Calculated properties

With r²SCAN, we obtain for MoFe₂O₆ [#160] a cell volume V (hexagonal axes) of 730.6 Å³ and a number of atoms in the cell of 54.
Calculations on ordered KAlSe₀.₅S₁.₅ [#1] with GGA-PBEsol yield a volume of the conventional unit cell (8 atoms) of 216.0 Å³ and a volume per atom of 27.00 Å³.
Calculations on Y2GeC [P63/mmc] with SevenNet-l3i5 (machine-learned potential) yield a unit cell volume (8 atoms) of 166.4 Å³.
With HSE, we obtain for ZnAgCuSiSTe₃ [#1] a cell volume V (8 atoms) of 208.2 Å³.